Simulation summary

r2SCAN gives Sr₄PbTe₃Se₂ [Cm] a volume of 35 Å³ per atom.
r2SCAN predicts that Ag₆Cu₆Sb₄SeS₁₂ [I4̄3m] has a field gradient Vzz (Ag) of 16.2 ×10²¹ V/m², a field gradient's asymmetry (Ag) of 0.03, a field gradient Vzz (Cu) of 0.56 ×10²¹ V/m², a field gradient's asymmetry (Cu) of 0.00, a quadrupole coupling size (Cu) of 2.96 MHz and a highest NQR line (Cu) of 1.48 MHz.
r2SCAN predicts that ErNiGe [Pnma] has a resistivity times mean free path along worst axis of 22.8 ×10⁻¹⁶ Ω m².
r2SCAN+U gives Ba₂CaCuMn₂F₁₄ [C2/c] an electron density of states mass of 13 m_e, an effective density of conduction states at 300 K of 1.2e+21 per cm³, a distance to the next conduction band of its spin of 0.00 eV, a distance to the conduction bottom of the other spin of 2.01 eV, a hole mass of 17 m_e and a hole density of states mass of 11 m_e.